DFT results

MoTc7YZr3 (P3m1), spin-orbit: if heavy / DFT-r2SCAN / logarithmic average phonon frequency ω_log in r2SCAN, including any spin-orbit correction 10.3 meV / clean-limit λ_L (r2SCAN, SOC-corrected where applicable) 88 nm / ξ_clean 10 nm / relative spread of the superconducting gap over the Fermi surface (r2SCAN, with any SOC correction) 23 % / product λ⟨ω²⟩ of EPC constant and mean square phonon frequency in r2SCAN, with any SOC correction 315 meV²
Al2BCY6 (Fm-3m), spin-orbit: if heavy / DFT-r2SCAN / logarithmic average phonon frequency ω_log in r2SCAN, including any spin-orbit correction 16.0 meV / clean-limit λ_L (r2SCAN, SOC-corrected where applicable) 130 nm / r2SCAN superconducting coherence length in the clean limit, including any spin-orbit correction 88 nm / relative spread of the superconducting gap over the Fermi surface (r2SCAN, with any SOC correction) 58 % / product λ⟨ω²⟩ of EPC constant and mean square phonon frequency in r2SCAN, with any SOC correction 444 meV²